DFT results

| crystal | symmetry | functional | remark | result |
|---|---|---|---|---|
| epsilon-InNi | - | r2SCAN | - | volume 17.0 A^3/atom |
| Pd6YO8 | Fm-3m | r2SCAN | - | occupation n_4d per Y atom 1.1; normalized first moment of the occupied Y 4d projected density of states about EF -4.50 eV; occupation n_4d per Pd atom 8.5; normalized first moment of the occupied Pd 4d projected density of states about EF -2.16 eV; occupation n_2p per O atom 4.9; normalized first moment of the occupied O 2p projected density of states about EF -4.26 eV |
| Ge (111)/YH2 interface | - | r2SCAN with HSE06 band edges | this method failed its lab check | n-SBH 0.43 eV; p-SBH 0.22 eV |
| GaBiO3 | Pcca | r2SCAN | - | max. principal κL (300 K, BTE, r2SCAN) 4.02 W/(m K) |